{"formula": "chalcopyrite BeSiAs2", "xc": "DFT (r2SCAN)", "lattice thermal conductivity in its best direction at 300 K by the Boltzmann equation in r2SCAN [W/(m K)]": 124.28}